First-principles data

crystal; theory; remark; valence band offset E_v(film) − E_v(substrate) [eV]; conduction band offset E_c(film) − E_c(substrate) [eV]
RbNdSe2(10-14) [R-3m]/BaAgSb(10-12) [P63/mmc], fit 3; r2SCAN+rVV10 with HSE06 band edges; 4f levels left out; -2.49; -0.340
Fd-3m Si(100) on F-43m AlAs(110); r2SCAN+rVV10 with HSE06 band edges; -; 0.572; -0.292